Simulation summary

* RhNiSr (space group No. 74): r2SCAN meta-GGA unit cell volume 213.4 Å³, number of formula units Z 4, volume per atom 17.78 Å³
* β-Ge3N4 (space group P63/m): PET-MAD-S 1.6 (machine-learned potential) unit cell volume (14 atoms) 172.3 Å³, volume per atom 12.31 Å³
* NbTa$_5$N$_6$ (space group No. 8): PET-OMat-S (machine-learned potential) unit cell volume (Z = 2) 278.3 Å³
* Pb$_2$P$_2$S$_6$ (space group No. 14): r²SCAN+rVV10 unit cell volume 464.2 Å³, number of formula units Z 2
* In$_3$Cd$_2$ZnV (space group No. 12): MACE-MPA-0 (machine-learned potential) unit cell volume (Z = 2) 314.6 Å³
* Bi$_2$PbTe$_4$ (space group No. 119): GFN1-xTB (tight binding) unit cell volume 452.7 Å³, number of formula units Z 2, volume per atom 32.33 Å³
* SbO$_2$H$_5$F$_6$ (space group No. 2): r²SCAN+rVV10 unit cell volume 289.8 Å³, number of atoms in the cell 28
* AlB2-type HfB2 (space group P6/mmm): PET-OMAD-S (machine-learned potential) unit cell volume 29.27 Å³, number of formula units Z 1
* AlSb (space group No. 136): r²SCAN+D3(BJ) unit cell volume (8 atoms) 244.1 Å³
* ferroelectric NbLiO$_3$ (space group No. 161): MACE-MPA-0 (machine-learned potential) unit cell volume (hexagonal axes, 30 atoms) 335.5 Å³
* MoInN$_2$ (space group No. 166): DFT (PBEsol) unit cell volume (hexagonal axes) 152.4 Å³, number of formula units Z 3
* KHClI (space group No. 6): PBEsol+D3(BJ) unit cell volume 129.7 Å³, number of atoms in the cell 4
* ScKOF$_2$ (space group No. 123): r2SCAN meta-GGA unit cell volume 70.60 Å³, number of atoms in the cell 5
* Ru$_2$Ti$_2$AsP (space group No. 174): DFT (PBEsol) unit cell volume 253.9 Å³, number of formula units Z 3, volume per atom 14.11 Å³
* C10H6N2O4S2 (space group P21/c): r²SCAN+rVV10 unit cell volume 526.6 Å³, number of atoms in the cell 48, volume per atom 10.97 Å³
* HfRb$_2$F$_6$ (space group No. 225): r2SCAN meta-GGA unit cell volume (36 atoms) 670.7 Å³, volume per atom 18.63 Å³
* In$_2$ZnLa$_3$ (space group No. 123): DFT (PBEsol) unit cell volume 167.7 Å³, number of atoms in the cell 6
* ZrSeHBr (space group No. 160): PET-OMAD-S+D3(BJ) (machine-learned potential) unit cell volume (hexagonal axes) 209.8 Å³, number of atoms in the cell 12
* Zn$_2$MgO$_3$ (space group No. 119): DFT (PBEsol) unit cell volume 141.7 Å³, number of formula units Z 2, volume per atom 11.81 Å³
* SmMnC4 (space group Pbam): DFT (PBE) unit cell volume (24 atoms) 227.5 Å³
* Pt$_8$Ti (space group No. 139): EAM (force field) unit cell volume (Z = 2) 274.2 Å³, volume per atom 15.23 Å³
* CaB$_2$S$_4$ (space group No. 87): HSE06 hybrid DFT unit cell volume (Z = 2) 264.6 Å³
* Fe$_7$Si$_4$O$_{16}$ (space group No. 14): r2SCAN meta-GGA unit cell volume (54 atoms) 586.4 Å³
* OsAc$_2$LiSe$_6$ (space group No. 225): BEEF-vdW unit cell volume (40 atoms) 982.9 Å³
* FeNi (space group No. 187): EAM (force field) unit cell volume 21.26 Å³, number of atoms in the cell 2
* Hf$_4$SSe$_5$Te$_2$ (space group No. 6): r²SCAN+rVV10 unit cell volume 315.8 Å³, number of formula units Z 1
* In4AsN3 (space group P-43m): SevenNet-l3i5 (machine-learned potential) unit cell volume (Z = 1) 149.8 Å³
* Pt$_3$Pu$_2$Si$_5$ (space group No. 72): r2SCAN meta-GGA unit cell volume 691.6 Å³, number of atoms in the cell 40
* B1 YbTe: DFT (PBEsol) unit cell volume 233.6 Å³, number of atoms in the cell 8
* FeB-type ZrGe: r2SCAN meta-GGA unit cell volume (8 atoms) 150.4 Å³, volume per atom 18.80 Å³
* AcSCl (space group No. 61): r²SCAN+rVV10 unit cell volume (Z = 8) 733.2 Å³, volume per atom 30.55 Å³
* Pt$_6$MoTa (space group No. 187): r2SCAN meta-GGA unit cell volume (Z = 1) 123.4 Å³